{"compound": "FeCoB2 (iron cobalt boride)", "space_group": "Amm2", "method": "GGA-PBEsol", "conventional cell volume (Z = 2) [Å³]": 61.62}